{"formula": "ThGeS", "sg": "I4/mmm, No. 139", "xc": "r2SCAN", "quadrupole coupling size (Ge) [MHz]": 92.7, "highest NQR line (Ge) [MHz]": 15.1, "field gradient Vzz (S) [×10²¹ V/m²]": -2.28, "field gradient's asymmetry (S)": 0.00, "quadrupole coupling size (S) [MHz]": 3.83, "highest NQR line (S) [MHz]": 1.91}
{"formula": "Rb2NaMgBr5", "sg": "Cmc21", "xc": "r2SCAN+rVV10", "quadrupole coupling size (Mg) [MHz]": 4.30, "highest NQR line (Mg) [MHz]": 1.20}
{"formula": "CaZrFe2Si2C", "sg": "Cm, No. 8", "xc": "r2SCAN", "quadrupole coupling size (Zr) [MHz]": 11.3, "highest NQR line (Zr) [MHz]": 3.17, "field gradient Vzz (C) [×10²¹ V/m²]": -2.55, "field gradient's asymmetry (C)": 0.53}
{"formula": "Ba2Au6ZnBi", "sg": "C2/m, No. 12", "xc": "r2SCAN", "quadrupole coupling size (Zn) [MHz]": 20.4, "highest NQR line (Zn) [MHz]": 5.60, "field gradient Vzz (Bi) [×10²¹ V/m²]": 69.8, "field gradient's asymmetry (Bi)": 0.91, "quadrupole coupling size (Bi) [MHz]": 712, "highest NQR line (Bi) [MHz]": 110}
{"formula": "BaAg6Bi2", "sg": "P4/mmm, No. 123", "xc": "r2SCAN+rVV10", "quadrupole coupling size (Bi) [MHz]": 557, "highest NQR line (Bi) [MHz]": 92.8}
{"formula": "ZrZn3", "sg": "P63/mmc, No. 194", "xc": "r2SCAN", "quadrupole coupling size (Zn) [MHz]": 13.2, "highest NQR line (Zn) [MHz]": 3.68}
{"formula": "BaCr(PO4)2", "sg": "C2/m, No. 12", "xc": "r2SCAN+U", "quadrupole coupling size (Cr) [MHz]": 23.0, "highest NQR line (Cr) [MHz]": 13.0, "field gradient Vzz (P) [×10²¹ V/m²]": -2.43, "field gradient's asymmetry (P)": 0.65}
{"formula": "LaCoAl4Si2", "sg": "P4/mmm, No. 123", "xc": "r2SCAN", "quadrupole coupling size (Co) [MHz]": 14.2, "highest NQR line (Co) [MHz]": 3.05, "field gradient Vzz (Al) [×10²¹ V/m²]": 3.05, "field gradient's asymmetry (Al)": 0.89, "quadrupole coupling size (Al) [MHz]": 10.8, "highest NQR line (Al) [MHz]": 2.91}
{"formula": "Cs3Na2CuF9", "sg": "P-3m1", "xc": "r2SCAN", "quadrupole coupling size (Cu) [MHz]": 3.41, "highest NQR line (Cu) [MHz]": 1.71}
{"formula": "elpasolite Cs2NaEuF6", "xc": "r2SCAN", "quadrupole coupling size (Na) [MHz]": 0.098, "highest NQR line (Na) [MHz]": 0.049, "field gradient Vzz (F) [×10²¹ V/m²]": 1.25, "field gradient's asymmetry (F)": 0.12}
{"formula": "Zr5CoSb3", "sg": "P63/mcm, No. 193", "xc": "r2SCAN", "quadrupole coupling size (Sb) [MHz]": 87.0, "highest NQR line (Sb) [MHz]": 23.9}
{"formula": "Ba3ScNb2O9", "sg": "P-3m1, No. 164", "xc": "r2SCAN", "quadrupole coupling size (Nb) [MHz]": 1.36, "highest NQR line (Nb) [MHz]": 0.226}
{"formula": "RbNiRhCl6", "sg": "P312, No. 149", "xc": "r2SCAN+U+rVV10", "quadrupole coupling size (Ni) [MHz]": 2.15, "highest NQR line (Ni) [MHz]": 1.07, "field gradient Vzz (Rh) [×10²¹ V/m²]": 0.87, "field gradient's asymmetry (Rh)": 0.00, "field gradient Vzz (Cl) [×10²¹ V/m²]": 15.9, "field gradient's asymmetry (Cl)": 0.89}
{"formula": "Y6CoBi2", "sg": "P-62m, No. 189", "xc": "r2SCAN+rVV10", "quadrupole coupling size (Bi) [MHz]": 62.0, "highest NQR line (Bi) [MHz]": 10.3}
{"formula": "La2NiAu3Sn4", "sg": "P-4m2, No. 115", "xc": "r2SCAN", "quadrupole coupling size (Ni) [MHz]": 3.43, "highest NQR line (Ni) [MHz]": 1.72}
{"formula": "Ca3MgIn2", "sg": "Cmmm, No. 65", "xc": "r2SCAN", "quadrupole coupling size (In) [MHz]": 51.5, "highest NQR line (In) [MHz]": 8.37}